Compound, Space group, Functional, Result
WSTe, P-6m2, optB88-vdW, unit cell volume (6 atoms) 134.4 Å³
Lu31SbO64, Cm, r²SCAN, unit cell volume 2335 Å³; number of atoms in the cell 192
Zr3MoN4, P-6m2, GGA-PBE, unit cell volume (8 atoms) 92.45 Å³
SnZrAgS4, Imma, r²SCAN, unit cell volume 644.6 Å³; number of atoms in the cell 28; volume per atom 23.02 Å³